Computed values

compound  symmetry  case  theory  calculated energy gap [eV]
Sc4MgC2S  P-6m2, hexagonal  -  HSE  0.00
NaCeP2Se6  P21/c  -  HSE06+D3  2.90
CaTlO6I  P312  on the lattice of BaTlO6I  HSEsol  2.88
Ga3Al2N3As2  C2, monoclinic  -  HSE  2.03
GaPt2Zr2  C2/c, monoclinic  (100) surface plane, thickness t = 17.7 Å  HSE  0.00
Ga2NSb  Pmc21, orthorhombic  [100] axis strained uniaxially by -2.4%  HSE  0.00
Be2Hg2MgS5  Imm2, orthorhombic  -  GW (G0W0 from PBEsol)  1.58
RbZnLuBr6  P312  -  r2SCAN+D3(BJ)+SOC  3.83
Ga2Ta5As  Fmmm, orthorhombic  -  r2SCAN+rVV10  0.00
Pd4Ti2ZrP4  Pm, monoclinic  -  HSE  0.00
Al2Ni2PdCu  Amm2, orthorhombic  -  HISS  0.00
AgCrS2 (silver chromium disulfide)  R3m, rhombohedral  -  HSE  2.04